monoclinic Bi3WO7 (C2) / r²SCAN+U / unit cell volume 653.4 Å³ / number of atoms in the cell 44
W2Mn4GeSi (P4/mmm) / HSE12 / unit cell volume 96.78 Å³ / number of formula units Z 1
monoclinic Ag3In4Sb (Pm) / r²SCAN / cell volume V (8 atoms) 191.1 Å³
orthorhombic LiCaSb (Pnma) / r²SCAN+rVV10 / conventional cell volume (12 atoms) 290.8 Å³ / volume per atom 24.23 Å³